Computed values

Au2SiSe3 [Cmc21] was studied in HSE06 hybrid DFT (remark: doubtful: it relaxed to a cell whose proportions differ from the given one's by over 8%), where its cell volume V equals 727.6 Å³ and its number of atoms in the cell equals 24. intermetallic UCuGa [P63/mmc] was studied in r2SCAN meta-GGA, where its conventional cell volume equals 105.8 Å³ and its number of atoms in the cell equals 6. Within r²SCAN+SOC, the magnesium hafnium carbide MgHf2C [R-3m] is found to have a unit-cell volume (hexagonal axes, Z = 3) of 215.8 Å³ and a volume per atom of 17.99 Å³. Within r2SCAN meta-GGA, Co2Pd3 [I4/mmm] is found to have a unit cell volume of 135.2 Å³ and a number of atoms in the cell of 10. HgPtC2N2 [Aem2] was studied in r²SCAN+rVV10, where its unit cell volume (24 atoms) equals 468.7 Å³ and its volume per atom equals 19.53 Å³. the holmium manganese aluminum silicide HoMnAl3Si [Pmma] was studied in GGA-PBE, where its conventional cell volume (Z = 2) equals 202.2 Å³. the molybdenum iron carbide Mo12Fe12C5 [F-43m] was studied in r2SCAN meta-GGA, where its volume of the conventional unit cell equals 1419 Å³, its number of formula units Z equals 4 and its volume per atom equals 12.23 Å³. Al2B4SbAs5 [Cm] was studied in r2SCAN meta-GGA, where its unit cell volume (24 atoms) equals 415.6 Å³. Within r2SCAN meta-GGA, ScPdPtAu [I-4m2] is found to have a volume of the conventional unit cell (8 atoms) of 132.1 Å³. the scandium chromium tantalum oxide ScCrTaO7 [P21] was studied in r²SCAN+rVV10, where its unit cell volume (20 atoms) equals 262.0 Å³ and its volume per atom equals 13.10 Å³. Within r2SCAN meta-GGA, CuAsTe3 [Cmc21] is found to have a conventional cell volume (20 atoms) of 567.9 Å³. Within r²SCAN+U, MnVP2O8 [P1] is found to have a cell volume of 438.5 Å³ and a number of formula units Z of 3. Ge3SiO8 [P2/m] was studied in rigid-ion Morse (force field), where its unit cell volume equals 109.6 Å³, its number of atoms in the cell equals 12 and its volume per atom equals 9.135 Å³. PbCdTeSe [P-6m2] was studied in vdW-DF-C09, where its volume of the conventional unit cell (8 atoms) equals 300.0 Å³. Within r2SCAN meta-GGA, intermetallic Ti2WIn [P4/mmm] is found to have a unit cell volume of 69.60 Å³ and a number of formula units Z of 1. Within GGA-PBEsol, the sodium mercury gallium sulfide NaHg2GaS4 [I-42m] is found to have a cell volume V (Z = 2) of 384.9 Å³ and a volume per atom of 24.06 Å³. Ga5N3Sb2 [R3m] was studied in GGA-PBEsol, where its volume of the unit cell (hexagonal axes) equals 491.9 Å³ and its number of atoms in the cell equals 30. Within MACE-MPA-0 (machine-learned potential), CaSrPbBaTe4 [P2/m] is found to have a unit cell volume (8 atoms) of 301.4 Å³ and a volume per atom of 37.67 Å³. Pb2SSe [I41/amd] was studied in PET-OMat-S (machine-learned potential), where its unit cell volume equals 457.2 Å³ and its number of formula units Z equals 4. Al4In3P2As5 [Cm] was studied in r2SCAN meta-GGA, where its cell volume equals 682.1 Å³ and its number of atoms in the cell equals 28. NaNbS2 [P-6m2] was studied in r²SCAN+D3(BJ), where its unit cell volume equals 70.48 Å³ and its number of formula units Z equals 1. Within r²SCAN+D3(BJ), the hafnium zirconium niobium sulfide Hf2ZrNbS8 [P3m1] is found to have a unit cell volume of 258.8 Å³, a number of formula units Z of 1 and a volume per atom of 21.57 Å³. intermetallic Ti2Nb2NiAl7 [Imm2] was studied in r2SCAN meta-GGA, where its cell volume V equals 368.2 Å³ and its number of formula units Z equals 2. Within SevenNet-0 (machine-learned potential), intermetallic Mg3PdAu5Zn3 [Imm2] (remark: doubtful: it relaxed to a cell whose proportions differ from the given one's by over 8%) is found to have a cell volume (Z = 2) of 402.1 Å³.